DFT results

Formula, Space group, Theory, Rigidity modulus [GPa], Young's modulus [GPa]
NbS, P6̄m2, DFT (r2SCAN), 106, 269